Calculated properties

SiN2S2O8F6 [C2/m]
functional: rev-vdW-DF2
net moment: 0.00 μB/formula unit

MnPd7 [Fm-3m]
functional: r2SCAN
net moment: 6.43 μB/formula unit